formula; space group; method; magnetic moment [μB/formula unit]
orthorhombic BeClF; No. 33; r2SCAN; 0.00